Calculated properties

When Cs$_{2}$Bi$_{2}$Cr$_{2}$O$_{7}$ (C2/m, no. 12) is calculated with PBE+U, the volume of the unit cell (26 atoms) is 593.8 Å³ and the volume per atom is 22.84 Å³.

We ran DFT-r2SCAN on CuSn$_{2}$ (Fm$\bar{3}$m, no. 225) and found that its volume of the unit cell is 265.5 Å³ and its number of formula units Z is 4.

When IrPt2PdSi4 (Pm) is calculated with DFT (LDA), the volume of the unit cell is 115.2 Å³, the number of formula units Z is 1 and the volume per atom is 14.40 Å³.

When Ag$_{5}$GaSn (C2/c, no. 15) is calculated with DFT-r2SCAN, the volume of the unit cell is 513.0 Å³ and the number of formula units Z is 4.

We ran PET-OMAD-S (machine-learned potential) on Pb$_{2}$Sn$_{2}$MgCdSe$_{6}$ (C2, no. 5) and found that its volume of the unit cell is 610.7 Å³ and its number of atoms in the cell is 24.

We ran MACE-MPA-0 (machine-learned potential) on Au7Cu (C2/m) and found that its volume of the unit cell is 279.2 Å³, its number of formula units Z is 2 and its volume per atom is 17.45 Å³.

When HfTaMo$_{2}$C$_{4}$ (Cmmm, no. 65) is calculated with r²SCAN+SOC, the volume of the unit cell is 176.1 Å³, the number of atoms in the cell is 16 and the volume per atom is 11.01 Å³.

We ran r²SCAN+rVV10 on Zn$_{2}$SnO$_{3}$(CO$_{3}$) (P$\bar{1}$, no. 2) and found that its volume of the unit cell is 643.8 Å³ and its number of formula units Z is 6.